Q: What does r²SCAN give for ZrTaMn₂ in P4/mmm, no. 123?
A: The electrons per atom (filled shells, Zr 4d) is 3.2, the band centre from the Fermi level (filled shells, Zr 4d) is -2.01 eV, the electrons per atom (filled shells, Ta 5d) is 4.0, the band centre from the Fermi level (filled shells, Ta 5d) is -2.44 eV, the electrons per atom (filled shells, Mn 3d) is 6.0 and the band centre from the Fermi level (filled shells, Mn 3d) is -1.44 eV.

Q: What does r2SCAN+rVV10 give for Ca2P in Fm-3m?
A: The electrons per atom (filled shells, P 3p) is 4.9 and the band centre from the Fermi level (filled shells, P 3p) is -3.31 eV.

Task: estimate the r2SCAN+rVV10 result for Cs3Pb4Cl12 in Im-3.
Answer: electrons per atom (filled shells, Cs 5p) 6.0, band centre from the Fermi level (filled shells, Cs 5p) -7.07 eV, electrons per atom (filled shells, Pb 6s) 1.9, band centre from the Fermi level (filled shells, Pb 6s) -6.32 eV, electrons per atom (filled shells, Pb 6p) 1.3 and electrons per atom (filled shells, Cl 3p) 5.5

Q: What does r²SCAN give for L12 LaTl₃ in Pm3̄m, no. 221?
A: The electrons per atom (filled shells, Tl 6p) is 1.7 and the band centre from the Fermi level (filled shells, Tl 6p) is -2.27 eV.

Task: estimate the r²SCAN result for Ga₂TeS₂ in Cc, no. 9.
Answer: electrons per atom (filled shells, Ga 4s) 1.0, band centre from the valence band top (filled shells, Ga 4s) -8.14 eV, electrons per atom (filled shells, Ga 4p) 1.7, electrons per atom (filled shells, Te 5s) 1.7, band centre from the valence band top (filled shells, Te 5s) -10.81 eV and electrons per atom (filled shells, Te 5p) 4.3

Task: estimate the r²SCAN result for In₄GaSn in P4/mmm, no. 123.
Answer: electrons per atom (filled shells, In 5s) 1.3, band centre from the Fermi level (filled shells, In 5s) -4.54 eV, electrons per atom (filled shells, In 5p) 1.7, band centre from the Fermi level (filled shells, In 5p) -3.86 eV, electrons per atom (filled shells, Ga 4s) 1.4 and band centre from the Fermi level (filled shells, Ga 4s) -5.03 eV

Task: estimate the r2SCAN+rVV10 result for AsSe in P2₁2₁2₁, no. 19.
Answer: electrons per atom (filled shells, As 4s) 1.8, band centre from the valence band top (filled shells, As 4s) -10.50 eV, electrons per atom (filled shells, As 4p) 2.9, electrons per atom (filled shells, Se 4p) 4.3 and band centre from the valence band top (filled shells, Se 4p) -2.89 eV

Task: estimate the r2SCAN+rVV10 result for ErAgP₂Se₆ in P3̄1c, no. 163.
Answer: electrons per atom (filled shells, Ag 4d) 9.9, band centre from the valence band top (filled shells, Ag 4d) -3.03 eV, electrons per atom (filled shells, Er 5d) 1.8, electrons per atom (filled shells, P 3p) 3.0, electrons per atom (filled shells, Se 4p) 4.5 and band centre from the valence band top (filled shells, Se 4p) -2.55 eV

Task: estimate the r²SCAN result for Ca2Au4Ga3Al in P-4m2.
Answer: electrons per atom (filled shells, Au 5d) 9.6, band centre from the Fermi level (filled shells, Au 5d) -5.28 eV, electrons per atom (filled shells, Ga 4s) 1.4, band centre from the Fermi level (filled shells, Ga 4s) -6.58 eV, electrons per atom (filled shells, Ga 4p) 2.6 and band centre from the Fermi level (filled shells, Ga 4p) -3.18 eV

Task: estimate the r²SCAN result for Sc₅Co₂In₄ in Pbam, no. 55.
Answer: electrons per atom (filled shells, In 5p) 2.5 and band centre from the Fermi level (filled shells, In 5p) -2.48 eV

Q: What does r2SCAN+rVV10 give for C₆H₁₂MnN₈O₄ in P1̄, no. 2?
A: The electrons per atom (filled shells, Mn 3d) is 5.2, the band centre from the valence band top (filled shells, Mn 3d) is -2.10 eV, the electrons per atom (filled shells, C 2p) is 2.6, the band centre from the valence band top (filled shells, C 2p) is -6.34 eV, the electrons per atom (filled shells, O 2p) is 4.8 and the band centre from the valence band top (filled shells, O 2p) is -5.32 eV.

Task: estimate the r2SCAN+U result for Yb2Cu(SO4)2(TeO3)2 in P-1.
Answer: electrons per atom (filled shells, O 2p) 4.9 and band centre from the valence band top (filled shells, O 2p) -2.83 eV

Q: What does r2SCAN+rVV10 give for La4IrAsSe2 in P2/m?
A: The electrons per atom (filled shells, As 4s) is 1.5, the band centre from the Fermi level (filled shells, As 4s) is -10.47 eV, the electrons per atom (filled shells, As 4p) is 3.8, the band centre from the Fermi level (filled shells, As 4p) is -2.45 eV, the electrons per atom (filled shells, Se 4p) is 4.6 and the band centre from the Fermi level (filled shells, Se 4p) is -3.92 eV.

Q: What does r2SCAN+rVV10 give for La6As2Te3Se in C2/m?
A: The electrons per atom (filled shells, La 5d) is 2.1, the electrons per atom (filled shells, La 4f) is 0.2, the band centre from the Fermi level (filled shells, La 4f) is -2.24 eV, the electrons per atom (filled shells, As 4s) is 1.5, the band centre from the Fermi level (filled shells, As 4s) is -10.65 eV and the electrons per atom (filled shells, As 4p) is 3.7.

Task: estimate the r2SCAN+U result for CmTiO₃ in Pnma, no. 62.
Answer: electrons per atom (filled shells, Cm 6d) 1.2, band centre from the valence band top (filled shells, Cm 6d) -5.49 eV, electrons per atom (filled shells, Cm 5f) 7.1, band centre from the valence band top (filled shells, Cm 5f) -2.93 eV, electrons per atom (filled shells, Ti 3d) 2.1 and band centre from the valence band top (filled shells, Ti 3d) -3.68 eV

Task: estimate the r²SCAN result for Rb₂TlBiO₄ in I4̄, no. 82.
Answer: electrons per atom (filled shells, Rb 4p) 5.9, band centre from the valence band top (filled shells, Rb 4p) -11.02 eV, electrons per atom (filled shells, Tl 6s) 0.9, band centre from the valence band top (filled shells, Tl 6s) -6.21 eV, electrons per atom (filled shells, Tl 6p) 0.9 and band centre from the valence band top (filled shells, Tl 6p) -3.49 eV